Calculations on C13H14N2O5S (#2) with r2SCAN+rVV10 shifted to the HSE06 gap yield a long-wavelength index of refraction of 1.83, an ε_∞ of 3.35, a refractive index at a wavelength of 589 nm of 1.92, a static electronic birefringence of 0.394, a Δn at 589 nm of 0.516 and an Abbe number (ν_d) of 10.
With r2SCAN with spin–orbit coupling, we obtain for NiMn2S4 (Fd-3m) a m_orb(Ni) for M ∥ a of 0.076 μ_B.
Calculations on Ni_Sr in cubic perovskite strontium titanate (in the growth limit that most favours this defect) with r2SCAN with HSE06 band edges (remark: The perfect crystal gains by a distortion that a defect or a carrier set off in another calculation, so it is probably unstable at 0 K, and these numbers are for the undistorted form) yield an energy of defect formation with the Fermi level at the gap centre of 1.65 eV.
Calculations on the copper titanium selenide Cu4TiSe4 (#160) (temperature: 300) with Boltzmann equation in PET-MAD, on a structure that the potential relaxed and DFT didn't yield a coherence (tunnelling) conductivity normalised to total κ_L at 300 K (BTE, MLIP force constants) of 7.88 %, a 4ph share of the total scattering rate of heat-carrying phonons at 300 K (phonon BTE with an ML potential) of 18.0 %, a thermal-conductivity-weighted median phonon mean free path at 300 K from the BTE with a machine-learning interatomic potential of 49.9 nm, a 300 K lattice thermal conductivity (LTC) along a from the Peierls–Boltzmann equation using a machine-learned potential of 1.66 W/(m·K), a MLIP-based phonon thermal conductivity in the b direction at 300 K from Boltzmann transport theory of 1.66 W/(m·K) and a c-axis lattice thermal conductivity at 300 K from the Boltzmann transport equation with a machine-learned potential of 1.17 W/(m·K).
Calculations on the barium iron phosphide BaFeP (#129) with r2SCAN+rVV10 yield an average Bader charge of Ba of 0.88 e, an average Bader charge of Fe of 0.47 e and an average Bader charge of P of -1.35 e.
With r2SCAN+U, we obtain for Tb2Cu(SO4)2(OH)4 (#14) a mean Cu spin magnetic moment including the spin polarization it induces of 1 μ_B.
With r2SCAN+rVV10, we obtain for a-B59N41 (mass density 3.486 g cm⁻³) (remark: a learned potential made the glass) an E-modulus of 738.558 GPa, an average coordination number of 4.340, an average bond distance of 1.579 Å, a formation energy per atom (E_form) of -0.522 eV atom⁻¹ and a pressure of 43.332 GPa.
With r2SCAN, we obtain for Sc5Ni4Al (P4/mmm) a mean Bader basin volume V_Bader of Sc of 11.2 Å3, a mean Bader basin volume V_Bader of Ni of 20.7 Å3 and a mean Bader basin volume V_Bader of Al of 24.9 Å3.
Calculations on Sr2Co2As2N (C2/m) with r2SCAN yield a magnetic moment of 0.00 μB/atom.
With r2SCAN, we obtain for SrCaZr2O6 (Pmc21) a calculated band gap of 4.44 eV.
Calculations on half-Heusler zirconium nickel tin (#216) with r2SCAN yield an E_form of -0.75 eV atom⁻¹.
Calculations on intermetallic Ca2MgAg (#38) with r2SCAN yield a Fermi-level density of states of 0.70 per eV per atom.
With r2SCAN, we obtain for the scandium nickel iridium boride ScNi2IrB (#123) a bulk modulus B of 196 GPa.
Calculations on the lithium actinium rhodium oxide LiAc2RhO6 (#12) with r2SCAN yield an electric field gradient (EFG) V_zz at lithium nuclei of -0.02 ×10²¹ V/m², an electric field gradient (EFG) V_zz at rhodium nuclei of 3.12 ×10²¹ V/m², an asymmetry parameter η of the Rh EFG tensor of 0.95, an electric field gradient (EFG) V_zz at actinium nuclei of 9.47 ×10²¹ V/m² and an asymmetry parameter η of the Ac EFG tensor of 0.67.
Calculations on CuAu-ordered CuAlSe2 (P-4m2) with r2SCAN+rVV10 yield a phonon free energy at 50 K of 31 meV per atom, a phonon free energy at 100 K of 26 meV per atom, a phonon free energy at 200 K of 5 meV per atom, a phonon free energy at 298 K of -27 meV per atom, a phonon free energy at 600 K of -168 meV per atom and a phonon free energy at 1000 K of -414 meV per atom.
With r2SCAN, we obtain for Pt6Zn2B (Fm-3m) a shear modulus of elasticity of 55.0 GPa, an E-modulus of 152 GPa, a transverse contraction ratio of 0.39, a volumetric mass density of 16.9 g cm⁻³, a modulus of hydrostatic compression of 224 GPa and a universal elastic anisotropy index of 0.00.
With r2SCAN+rVV10, we obtain for the calcium tin selenide Ca5SnSe6 (#12) (T = 300 K) a phonon thermal conductivity along the a axis of 4.6 W/(m·K), a lattice contribution to the b-axis thermal conductivity of 4.4 W/(m·K) and a κ_L along c of 4.6 W/(m·K).
With r2SCAN, we obtain for the titanium tantalum carbide Ti2TaC3 (#62) an average Bader charge of Ti of 1.79 e, an average Bader charge of Ta of 2.08 e and an average Bader charge of C of -1.88 e.
With r2SCAN, we obtain for SrSbF7 (P-1) a hole eff. mass (a direction) of 1.1 m0.
With r2SCAN+rVV10, we obtain for La6As2PS3 (#12) an ε″ (interband, 3 eV) of 5.4 and an ε″ (interband, 5 eV) of 6.9.
Calculations on KBa2SbO (P4/mmm) with PBEsol yield a C33 of 79.02 GPa, a C44 of 24.97 GPa, a ν_VRH of 0.225, a polycrystalline P-wave velocity of 3.929 km/s, a polycrystalline transverse sound velocity of 2.339 km/s and a θ_D from elastic constants of 248.7 K.
Calculations on the zinc tin fluoride ZnSnF4 (#2) with r2SCAN yield an E_form of -2.48 eV atom⁻¹.
With r2SCAN with HSE06 band edges, we obtain for V_O in tribarium silicate (Ba3SiO5) (#140) (Wyckoff position 4c at (0, 0, 0), growth conditions giving the defect its lowest formation energy) (remark: further charges may be stable) a ΔE_f(q = +2) with the Fermi energy at the VBM of -5.28 eV, a ΔE_f(q = +1) with the Fermi energy at the VBM of -2.77 eV and a ΔE_f(q = 0) with the Fermi energy at the VBM of 1.21 eV.
With r2SCAN, we obtain for intermetallic Ba4PtZn3 (#25) a hyperbolic window width of 0.00 eV and a mean interband ε″ (800–2500 nm) of 30.